Within PBE, Nb₃C₇ [Pmmm] is found to have a net magnetic moment μ of 0.0 μB per atom.

BrCl [C2/m] was studied in r2SCAN+rVV10, where its net magnetic moment μ equals 0.0 μB per atom.

Within r2SCAN+U, LiFeO2 [Fd-3m] is found to have a net magnetic moment μ of 1.2 μB per atom.

Within r2SCAN+rVV10, Sr₂AlRuO₆ [Fm-3m] is found to have a net magnetic moment μ of 0.0 μB per atom.

Within r2SCAN+rVV10, BiTeBr [P3m1] is found to have a net magnetic moment μ of 0.0 μB per atom.

Within r2SCAN, Cu₅Fe₃S₆Cl₂ [P6₃mc] is found to have a net magnetic moment μ of 0.0 μB per atom.

Within r2SCAN, RbB₅C [P4/nmm] is found to have a net magnetic moment μ of 0.0 μB per atom.

CoCl₂ [Fd-3m] was studied in r2SCAN+rVV10, where its net magnetic moment μ equals 0.0 μB per atom.

Within r2SCAN, RbMn2Bi2 [I4/mmm] is found to have a net magnetic moment μ of 0.0 μB per atom.

Within r2SCAN, YAu₂ [I4/mmm] is found to have a net magnetic moment μ of 0.0 μB per atom.

Within r2SCAN+rVV10, KTlTe3 [C2/c] is found to have a net magnetic moment μ of 0.0 μB per atom.

Within r2SCAN+U, Rb₇Mn₈F₂₃ [Amm2] is found to have a net magnetic moment μ of 0.0 μB per atom.

In experiments on CoPd (Fm-3m), the saturation moment per atom is 1.16 μB (extrapolated to 0 K and infinite field, magnetic induction). L10 CoPd was studied in r2SCAN, where its net magnetic moment μ equals 1.2 μB per atom.

Within r2SCAN+U, RbAcV2O6 [P4/mmm] is found to have a net magnetic moment μ of 0.0 μB per atom.

Within r2SCAN, BAsS₄ [I-4] is found to have a net magnetic moment μ of 0.0 μB per atom.

LiFe₂Cl₅ [I4₁/amd] was studied in r2SCAN+U+rVV10, where its net magnetic moment μ equals 0.0 μB per atom.

Within r2SCAN, Tl₂PtS₃ [P2₁/m] is found to have a net magnetic moment μ of 0.0 μB per atom.

rocksalt TlBr [Fm-3m] was studied in r2SCAN, where its net magnetic moment μ equals 0.0 μB per atom.

Within PBE, Ti₂Nb₇V [P4mm] is found to have a net magnetic moment μ of 0.0 μB per atom.

CoPt2Ni [R-3m] was studied in SCAN, where its net magnetic moment μ equals 0.8 μB per atom.

Zr₂GeSb₃ [P-4m2] was studied in r2SCAN, where its net magnetic moment μ equals 0.0 μB per atom.

Ti₂Nb₄HgIn [Pmmm] was studied in r2SCAN, where its net magnetic moment μ equals 0.0 μB per atom.

KGeBrF₂ [P2₁/m] was studied in r2SCAN, where its net magnetic moment μ equals 0.0 μB per atom.

Within optB86b-vdW, SrHSeBr [C2/m] is found to have a net magnetic moment μ of 0.0 μB per atom.